Simulation summary

Task: estimate the DFT-r2SCAN result for monoclinic Sm3Si2O6Cl5 [C2/m] (remark: 4f levels left out).
Answer: calculated band gap 5.11 eV